{"compound": "BaIn₂Te₂", "space_group": "Pmm2", "method": "r2SCAN+rVV10", "formation energy [eV/atom]": -0.9}